Simulation summary

According to DFT (r2SCAN), recoil-free γ-ray resonance absorption by tin-119 in SnAuPdLa (P3̄m1) has an average isomer shift relative to CaSnO₃ or SnO₂ of 1.81 mm/s.
At the DFT (r2SCAN) level, PdPb₂LiO₆ (P2₁/c) shows an imaginary part of the interband dielectric function at 0.5 eV of 12, an imaginary part of the interband dielectric function at 0.75 eV of 6.8, an imaginary part of the interband dielectric function at 1 eV of 2.6, an imaginary part of the interband dielectric function at 1.25 eV of 2.4, an imaginary part of the interband dielectric function at 1.5 eV of 2.5 and an imaginary part of the interband dielectric function at 2 eV of 3.2.
At the DFT (r2SCAN) level, ordered Cd₀.₇₅Zn₀.₂₅S (P4̄3m) shows a Fröhlich effective mass for holes of 0.88 m_0 and a Frohlich mass (electron) of 0.16 m_0.
According to r2SCAN+rVV10 shifted to the HSE06 gap, BaS₂ (barium disulfide) (Immm) has a refractive index at 589 nm for light polarized along a of 2.42, a refractive index along the b axis at 589 nm of 2.08 and a n (E ∥ c, λ = 589 nm) of 2.07.